Computed values

## Sr2Ag3Zn4Al (P-4m2)
DFT (r2SCAN) results
reflectance dip wavelength: 740 nm
reflectance at the dip: 74 %

## Sr2CaPd3Bi4 (P-4m2)
r2SCAN+rVV10 results
remark: metallic, and in good metals electrons carry most of the heat
K/μ: 3.50
compressional wave velocity: 3.15 km s⁻¹
S-wave velocity VS: 1.43 km s⁻¹
average acoustic velocity: 1.62 km s⁻¹
Debye temperature: 160 K
theoretical minimum κL: 0.37 W m-1 K-1

## Sr₂ScAuO₆ (#225)
hybrid DFT (HSE06) results
V/N: 12.9 A^3/atom

## Lu₄S (#166), with the lattice vectors of Sc₄S
r2SCAN+SOC results
computed energy gap: 0.00 eV

## BaPt₂Sb₂ (#12), (110) surface, film 14.3 angstroms in thickness
hybrid DFT (HSE06) results
mean density of states in a window of roughly ±0.2 eV centred on EF: 0.370 states/eV per atom

## PaPu₆O₁₂ (#148)
DFT (r2SCAN) results
distance between the nearest protactinium and oxygen atoms: 2.19 angstrom
distance between the nearest plutonium and oxygen atoms: 2.29 angstrom

## Zn₂TcBr₈ (#12)
r2SCAN+rVV10 results
density-of-states mass of conduction electrons: 11 m₀
effective density of states for electrons at room temperature: 9.4e+20 per cm³
splitting between the lowest CB and the next like-spin CB: 0.04 eV
hole effective mass mp*: 2.4 m₀
valence-band density-of-states effective mass: 4.0 m₀
effective density of states for holes at room temperature: 2e+20 per cm³

## RbSiF₅ (#14), (112̄) surface
r2SCAN+rVV10 results
surface energy: 0.26 J/m2